First-principles data

formula; symmetry; theory; result
rhombohedral LiAgTaNbO6; #146; rSCAN; unit cell volume (hexagonal axes, Z = 3) 349.3 Å³
trigonal Zn3S2Se; #156; Stillinger-Weber (force field); "unit cell volume (Z = 1) 125.2 Å³; volume per atom 20.87 Å³"
HfTi3Si3Ge; Pm; PET-OMat-S (machine-learned potential); "unit cell volume 126.8 Å³; number of atoms in the cell 8"
trigonal Li2BiSBr3; #156; r²SCAN+D4; "unit cell volume (Z = 1) 188.9 Å³; volume per atom 26.99 Å³"
monoclinic Mg3ZnSn2Si2N8; #5; PET-MAD-S 1.6 (machine-learned potential); "unit cell volume 387.0 Å³; number of atoms in the cell 32"
orthorhombic ZrGeS3Se; #36; r²SCAN+rVV10; "unit cell volume 538.7 Å³; number of formula units Z 4"
monoclinic CsCuAlF6; #5; r2SCAN; unit cell volume (Z = 2) 302.3 Å³
monoclinic HgZn3Te3S; #8; r2SCAN; "unit cell volume 444.4 Å³; number of formula units Z 2"
NiAs-type MnSe; -; r2SCAN; unit cell volume (4 atoms) 78.96 Å³
monoclinic FeMoO4; #12; r²SCAN+U; unit cell volume (Z = 4) 301.4 Å³
Hg2SeTe; P3m1; PBE; "unit cell volume (4 atoms) 135.5 Å³; volume per atom 33.88 Å³"
Ge3TiO8; P2/m; r2SCAN; "unit cell volume 115.6 Å³; number of atoms in the cell 12; volume per atom 9.631 Å³"
monoclinic Tl3BSe3; #11; r²SCAN+rVV10; unit cell volume (Z = 2) 379.7 Å³
Pd3B; P6322; r2SCAN; "unit cell volume 106.2 Å³; number of formula units Z 2"
tetragonal YMn2GeSi; #107; rMS-RPBEl; "unit cell volume 162.1 Å³; number of formula units Z 2; volume per atom 16.21 Å³"
tetragonal FeRuAg2O8; #82; PBEsol; "unit cell volume 285.7 Å³; number of formula units Z 2"
triclinic NaAlSnTeSe3; #1; PBEsol; "unit cell volume 213.7 Å³; number of formula units Z 1; volume per atom 30.52 Å³"
tetragonal Mn4Fe5; #139; r2SCAN; "unit cell volume 231.1 Å³; number of atoms in the cell 18"
HfTi2Nb3N6; C2/m; PBEsol; "unit cell volume 246.9 Å³; number of atoms in the cell 24"
tetragonal ZrTiMo2Si2; #99; HSE06; "unit cell volume (6 atoms) 96.71 Å³; volume per atom 16.12 Å³"
trigonal LiCu2Si3P3S3; #144; r²SCAN+rVV10; unit cell volume (36 atoms) 641.5 Å³
Ta2MnRu3; P4/mmm; r2SCAN; "unit cell volume 91.92 Å³; number of formula units Z 1"
NaAuGe2Cl6; Pa-3; r2SCAN; unit cell volume (40 atoms) 1140 Å³
rhombohedral MgY2HfO6; #148; r2SCAN; "unit cell volume (hexagonal axes) 372.1 Å³; number of formula units Z 3"
triclinic LaYO4; #1; PBEsol; unit cell volume (12 atoms) 166.3 Å³
orthorhombic Cs2K2H3Br; #47; r2SCAN; "unit cell volume (Z = 1) 269.4 Å³; volume per atom 33.67 Å³"
rhombohedral Fe4PtNi2; #166; PBE; "unit cell volume (hexagonal axes, 21 atoms) 262.2 Å³; volume per atom 12.49 Å³"
tetragonal CeNi2SiGe; #107; SevenNet-l3i5 (machine-learned potential); "unit cell volume (10 atoms) 160.8 Å³; volume per atom 16.08 Å³"
rhombohedral FeNi; #166; PBEsol; unit cell volume (hexagonal axes, Z = 3) 64.69 Å³
YLuAl2; P4/mmm; HSE06; "unit cell volume 90.14 Å³; number of atoms in the cell 4"
Bi2SF4; R-3m; HSE06+D3; "unit cell volume (hexagonal axes) 307.4 Å³; number of formula units Z 3"
trigonal TiSiO4; #164; MACE-MPA-0 (machine-learned potential); "unit cell volume 246.9 Å³; number of atoms in the cell 12; volume per atom 20.58 Å³"